First-principles data

Calculations on the (112̄0) facet of trigonal Ti₃Cu₄Al₂ (P3̄m1, trigonal) with r2SCAN yield a surface energy of 1.9 J/m2.

Calculations on trigonal CsCaSmCl₆ (P3̄1c, trigonal) with r²SCAN+rVV10 yield a hole mass (in the ab plane) of 6.0 m_e and a hole mass (along c) of 6.4 m_e.

Calculations on tetragonal CaNiPtSi₂ (I4̄m2, tetragonal) with r2SCAN yield a field gradient Vzz (Ca) of -0.72 ×10²¹ V/m², a field gradient's asymmetry (Ca) of 0.00, a quadrupole coupling size (Ca) of 0.710 MHz, a highest NQR line (Ca) of 0.152 MHz, a field gradient Vzz (Ni) of 0.48 ×10²¹ V/m² and a field gradient's asymmetry (Ni) of 0.00.

With r²SCAN with HSE06 band edges, we obtain for Al vacancy in Al5C3N (P63/mmc) (site 4f at 1/3 2/3 0.05) a transition level above valence band (-2/-3) of 1.36 eV and a transition level below conduction band (-2/-3) of 0.95 eV.